DFT results

Zn-Ga-Al compound ZnGa2Al4 in #11 by r2SCAN meta-GGA → free-carrier plasma frequency 9.04 eV, Fermi-surface rms average of vF 12.0 ×10⁵ m/s, ρ0 × λ 7.67 ×10⁻¹⁶ Ω m², minimum plasma frequency 8.61 eV, largest principal value of ωp 9.72 eV, figure of merit ρλ along the optimal transport axis 6.72 ×10⁻¹⁶ Ω m²
Y-Pt-Zn compound Y2Pt4Zn5 in #69 by r2SCAN meta-GGA → free-carrier plasma frequency 3.15 eV, Fermi-surface rms average of vF 4.42 ×10⁵ m/s, ρ0 × λ 25.1 ×10⁻¹⁶ Ω m², minimum plasma frequency 2.21 eV, largest principal value of ωp 4.22 eV, figure of merit ρλ along the optimal transport axis 16.0 ×10⁻¹⁶ Ω m²
magnesium germanide MgGe2 in #166 by r2SCAN meta-GGA → free-carrier plasma frequency 4.38 eV, Fermi-surface rms average of vF 7.80 ×10⁵ m/s, ρ0 × λ 21.2 ×10⁻¹⁶ Ω m², minimum plasma frequency 3.75 eV, largest principal value of ωp 5.44 eV, figure of merit ρλ along the optimal transport axis 14.6 ×10⁻¹⁶ Ω m²
V-Cu-Ga compound V2CuGa in #123 by r2SCAN meta-GGA → free-carrier plasma frequency 3.93 eV, Fermi-surface rms average of vF 4.33 ×10⁵ m/s, ρ0 × λ 14.9 ×10⁻¹⁶ Ω m², minimum plasma frequency 3.36 eV, largest principal value of ωp 4.18 eV, figure of merit ρλ along the optimal transport axis 13.1 ×10⁻¹⁶ Ω m²
RhIr3Al4 in I4/mmm by r2SCAN meta-GGA → free-carrier plasma frequency 4.37 eV, Fermi-surface rms average of vF 5.99 ×10⁵ m/s, ρ0 × λ 21.1 ×10⁻¹⁶ Ω m², minimum plasma frequency 4.26 eV, largest principal value of ωp 4.42 eV, figure of merit ρλ along the optimal transport axis 19.1 ×10⁻¹⁶ Ω m²
palladium cadmium selenide Pd5CdSe in #123 by r2SCAN meta-GGA → free-carrier plasma frequency 3.14 eV, Fermi-surface rms average of vF 4.16 ×10⁵ m/s, ρ0 × λ 24.4 ×10⁻¹⁶ Ω m², minimum plasma frequency 2.96 eV, largest principal value of ωp 3.46 eV, figure of merit ρλ along the optimal transport axis 23.8 ×10⁻¹⁶ Ω m²
antiperovskite Yb3SnO in Pm-3m by r2SCAN meta-GGA → free-carrier plasma frequency 1.07 eV, Fermi-surface rms average of vF 1.91 ×10⁵ m/s, ρ0 × λ 114 ×10⁻¹⁶ Ω m²
ordered Ba0.25Ca0.75Al2 in #160 by r2SCAN meta-GGA → free-carrier plasma frequency 4.72 eV, Fermi-surface rms average of vF 6.37 ×10⁵ m/s, ρ0 × λ 14.6 ×10⁻¹⁶ Ω m², minimum plasma frequency 4.22 eV, largest principal value of ωp 4.95 eV, figure of merit ρλ along the optimal transport axis 13.4 ×10⁻¹⁶ Ω m²
Mg-Au compound MgAu7 in #139 by r2SCAN meta-GGA → free-carrier plasma frequency 7.15 eV, Fermi-surface rms average of vF 11.3 ×10⁵ m/s, ρ0 × λ 11.5 ×10⁻¹⁶ Ω m², minimum plasma frequency 6.69 eV, largest principal value of ωp 7.36 eV, figure of merit ρλ along the optimal transport axis 11.0 ×10⁻¹⁶ Ω m²
α-Ti6Sn5 by r2SCAN meta-GGA → free-carrier plasma frequency 1.26 eV, Fermi-surface rms average of vF 1.33 ×10⁵ m/s, ρ0 × λ 45.6 ×10⁻¹⁶ Ω m², minimum plasma frequency 1.12 eV, largest principal value of ωp 1.35 eV, figure of merit ρλ along the optimal transport axis 40.9 ×10⁻¹⁶ Ω m²
Ti-V-W compound TiVW2 in #71 by r2SCAN meta-GGA → free-carrier plasma frequency 5.01 eV, Fermi-surface rms average of vF 3.93 ×10⁵ m/s, ρ0 × λ 8.47 ×10⁻¹⁶ Ω m², minimum plasma frequency 3.98 eV, largest principal value of ωp 5.91 eV, figure of merit ρλ along the optimal transport axis 6.31 ×10⁻¹⁶ Ω m²
Ba-Cu-Au-Sn compound BaCuAuSn2 in #119 by r2SCAN meta-GGA → free-carrier plasma frequency 5.06 eV, Fermi-surface rms average of vF 8.24 ×10⁵ m/s, ρ0 × λ 16.2 ×10⁻¹⁶ Ω m², minimum plasma frequency 4.88 eV, largest principal value of ωp 5.39 eV, figure of merit ρλ along the optimal transport axis 15.8 ×10⁻¹⁶ Ω m²
rock salt NdBi by r2SCAN+rVV10 → free-carrier plasma frequency 2.31 eV, Fermi-surface rms average of vF 7.58 ×10⁵ m/s, ρ0 × λ 71.3 ×10⁻¹⁶ Ω m²
Ag-In-Sn compound Ag3In2Sn in #63 by r2SCAN meta-GGA → free-carrier plasma frequency 6.48 eV, Fermi-surface rms average of vF 10.1 ×10⁵ m/s, ρ0 × λ 12.7 ×10⁻¹⁶ Ω m², minimum plasma frequency 6.05 eV, largest principal value of ωp 6.77 eV, figure of merit ρλ along the optimal transport axis 11.8 ×10⁻¹⁶ Ω m²
Zr-Nb-Tc compound ZrNbTc2 in #123 by r2SCAN meta-GGA → free-carrier plasma frequency 6.53 eV, Fermi-surface rms average of vF 6.07 ×10⁵ m/s, ρ0 × λ 8.51 ×10⁻¹⁶ Ω m², minimum plasma frequency 6.46 eV, largest principal value of ωp 6.57 eV, figure of merit ρλ along the optimal transport axis 8.34 ×10⁻¹⁶ Ω m²
Sr-Cu-Zn compound SrCu2Zn3 in #63 by r2SCAN meta-GGA → free-carrier plasma frequency 4.52 eV, Fermi-surface rms average of vF 6.03 ×10⁵ m/s, ρ0 × λ 15.6 ×10⁻¹⁶ Ω m², minimum plasma frequency 4.20 eV, largest principal value of ωp 4.93 eV, figure of merit ρλ along the optimal transport axis 13.1 ×10⁻¹⁶ Ω m²
indium molybdenum sulfide InMoS2 in #194 by r2SCAN+rVV10 → free-carrier plasma frequency 5.68 eV, Fermi-surface rms average of vF 8.33 ×10⁵ m/s, ρ0 × λ 14.7 ×10⁻¹⁶ Ω m², minimum plasma frequency 4.14 eV, largest principal value of ωp 6.31 eV, figure of merit ρλ along the optimal transport axis 13.9 ×10⁻¹⁶ Ω m²
BaHf2CuAs4 in Cmcm by r2SCAN meta-GGA → free-carrier plasma frequency 2.66 eV, Fermi-surface rms average of vF 4.47 ×10⁵ m/s, ρ0 × λ 33.7 ×10⁻¹⁶ Ω m², minimum plasma frequency 1.94 eV, largest principal value of ωp 3.19 eV, figure of merit ρλ along the optimal transport axis 22.8 ×10⁻¹⁶ Ω m²
TiNbSnN in P-6m2 by r2SCAN meta-GGA → free-carrier plasma frequency 5.12 eV, Fermi-surface rms average of vF 5.93 ×10⁵ m/s, ρ0 × λ 11.9 ×10⁻¹⁶ Ω m², minimum plasma frequency 3.40 eV, largest principal value of ωp 5.79 eV, figure of merit ρλ along the optimal transport axis 9.27 ×10⁻¹⁶ Ω m²
Ba-Ir-Al compound BaIrAl6 in #123 by r2SCAN meta-GGA → free-carrier plasma frequency 4.74 eV, Fermi-surface rms average of vF 6.98 ×10⁵ m/s, ρ0 × λ 16.0 ×10⁻¹⁶ Ω m², minimum plasma frequency 3.30 eV, largest principal value of ωp 5.31 eV, figure of merit ρλ along the optimal transport axis 12.9 ×10⁻¹⁶ Ω m²
CsCeSeF2 in #63 by r2SCAN+rVV10 → free-carrier plasma frequency 0.53 eV, Fermi-surface rms average of vF 1.29 ×10⁵ m/s, ρ0 × λ 410 ×10⁻¹⁶ Ω m², minimum plasma frequency 0.01 eV, largest principal value of ωp 0.67 eV, figure of merit ρλ along the optimal transport axis 265 ×10⁻¹⁶ Ω m²
Hf-Nb-Zn compound Hf3NbZn8 in #156 by r2SCAN meta-GGA → free-carrier plasma frequency 2.74 eV, Fermi-surface rms average of vF 3.23 ×10⁵ m/s, ρ0 × λ 23.1 ×10⁻¹⁶ Ω m², minimum plasma frequency 2.45 eV, largest principal value of ωp 2.87 eV, figure of merit ρλ along the optimal transport axis 20.8 ×10⁻¹⁶ Ω m²
cesium rubidium iridium oxide Cs2Rb3IrO6 in #12 by r2SCAN meta-GGA → free-carrier plasma frequency 0.76 eV, Fermi-surface rms average of vF 0.89 ×10⁵ m/s, ρ0 × λ 83.5 ×10⁻¹⁶ Ω m², minimum plasma frequency 0.51 eV, largest principal value of ωp 1.03 eV, figure of merit ρλ along the optimal transport axis 51.1 ×10⁻¹⁶ Ω m²
LiSbPo2 in #15 by r2SCAN+rVV10 → free-carrier plasma frequency 1.72 eV, Fermi-surface rms average of vF 5.01 ×10⁵ m/s, ρ0 × λ 102 ×10⁻¹⁶ Ω m², minimum plasma frequency 0.93 eV, largest principal value of ωp 2.10 eV, figure of merit ρλ along the optimal transport axis 74.1 ×10⁻¹⁶ Ω m²